Calculated properties

1. tetragonal Be4PoTe3 (space group I-42m): HSE06+D3 atomic volume 21.8 A^3/atom
2. monoclinic BaV4O8 (space group C2/m): r2SCAN+U closest V–O contact distance 1.80 Å, closest Ba–O contact distance 2.70 Å
3. trigonal Na3BiAs6Se12 (space group P-3): PET-OMat-S (machine-learned potential) elastic tensor component C11 26.10 GPa, elastic tensor component C12 2.94 GPa, elastic tensor component C13 5.58 GPa, elastic tensor component C33 14.71 GPa, elastic tensor component C44 -0.22 GPa
4. monoclinic YTa3N6 (space group P2_1/m), electron transport: r2SCAN + spin-orbit coupling (remark: The undoped crystal's own electrons and holes change the coefficient by 10 μV/K or more up to 10¹⁸ per cm³ at 900 K, and the second set's often at heavier doping and lower temperature too. Those values hang on the gap, and on giving electrons and holes the same relaxation time. r2SCAN usually makes a gap too narrow. HSE06 gives these bands a gap of 1.29 eV) (PF/τ)_max (300 K) 5.7 ×10¹⁰ W/(m K² s), (PF/τ)_max (600 K) 12 ×10¹⁰ W/(m K² s), (PF/τ)_max (900 K) 18 ×10¹⁰ W/(m K² s)
5. orthorhombic MgNiSb (space group Pnma): DFT (r2SCAN) ε′(633 nm) 7.8, imaginary relative permittivity (2nk) at 633 nm 9.9
6. monoclinic Y3Cd4Al2 (space group C2/m): DFT-PBEsol E_f -0.41 eV per atom
7. ZrTi2TaGe2 (space group P4mm): PET-OMat-S (machine-learned potential) atomic volume 17.3 A^3/atom
8. FeReF7 (space group P-1): r2SCAN+U+rVV10 D_calc 5.17 g/cm^3, energy relative to competing phases 10 meV per atom
9. orthorhombic Zr3Zn5 (space group Amm2): DFT (r2SCAN) ρλ product along the least favorable axis 22.7 ×10⁻¹⁶ Ω m²
10. TaNbO5 (space group Cc), at 300 K: DFT (r2SCAN) cubic anharmonic force as a percentage of the harmonic force at classical thermal displacements 14, % of heat-carrying phonon scattering from 4ph processes 10, coherence contribution to lattice thermal conductivity in percent 19
11. monoclinic CsRbSiSeS2 (space group C2/m): r2SCAN+rVV10 VBM-referenced center of mass of the occupied Se 4p partial DOS -1.14 eV, 3p-projected electron count per S site in the occupied bands 4.9, VBM-referenced center of mass of the occupied S 3p partial DOS -2.09 eV
12. SiGe(100) covered by BeAu: DFT (r2SCAN) interfacial energy 0.79 J/m2
13. orthorhombic Cu2Si (space group Cmcm): DFT (r2SCAN) calculated energy band gap 0.00 eV
14. orthorhombic Mg3PtAu (space group Fmmm): DFT (r2SCAN) bandwidth of hyperbolic dispersion 0.00 eV, mean interband ε″ (800–2500 nm) 30
15. triclinic Fe7O8 (space group P-1): r2SCAN+U effective density of states in the valence band at 300 K 2.9e+20 cm^-3, ΔE to next VB (same spin) 0.07 eV, energy separation between the spin-up and spin-down valence-band maxima 0.09 eV
16. Zn0.857Pb0.143Te (space group F-43m), configurationally random alloy: r2SCAN+rVV10 (remark: The cell didn't keep the structure that is given, since its atoms moved up to 1.4 Å from their sites, so its values are those of a distorted form) E_f -0.45 eV per atom
17. monoclinic Y4GeTe4 (space group C2/m), Ge_Te, site 4i at 0.19 0 0.8, in the growth that favours it most: r2SCAN+rVV10 with HSE06 band edges (remark: further charges may be stable) defect formation energy at mid-gap 1.82 eV
18. cubic Hf2Mn (space group Fd-3m): r2SCAN + spin-orbit coupling anisotropy constant K -3.28 MJ/m³, magnetic anisotropy energy (MAE) -1.2 meV per magnetic atom
19. monoclinic Hf2ZrTiSi4 (space group Pm): DFT-PBEsol mean density of states in a window of roughly ±0.4 eV centred on EF 0.323 states/eV per atom
20. monoclinic Hg2SO4 (space group P2/c): HSE06@PBE calculated energy band gap 3.04 eV
21. hexagonal Zr2Co12P7 (space group P-6): DFT (r2SCAN) ρλ product along the least favorable axis 102 ×10⁻¹⁶ Ω m², transport spin polarization Pt 48 %
22. cubic V6RhSi (space group Pm-3), gap: HSE06: Meep, on r2SCAN+rVV10 mask-induced best-focus difference between two pitches 10.8 nm, dense-line contrast of the mask 92.5 %
23. P-421m BaS3(101) on R-3m KTbS2(0001): r2SCAN+rVV10 with HSE06 band edges (remark: 4f levels left out) Ev(BaS3) - Ev(KTbS2) 0.34 eV, Ec(BaS3) - Ec(KTbS2) -0.35 eV
24. SnMn2SeS2 (space group C2/m): HISS (remark: not the ground state) net magnetization 1.16 μB/atom